Task: estimate the r²SCAN result for InGa2N3 (Cc).
Answer: Miller coefficient 0.019 pm/V